First-principles data

formula; symmetry; method; result
Ga5Al2SbAs6; R3m; PBEsol; cell volume (hexagonal axes, Z = 3) 994.1 Å³
Mn-Sn compound Mn3Sn; P6_3/mmc, no. 194; MACE-MPA-0 (machine-learned potential); cell volume (Z = 2) 111.3 Å³
CoCuAl2; P4/mmm; PBE; "cell volume 49.83 Å³; number of formula units Z 1"
Ga2In3P4As; R3m, no. 160; MACE-MPA-0 (machine-learned potential); "cell volume (hexagonal axes) 749.4 Å³; number of atoms in the cell 30"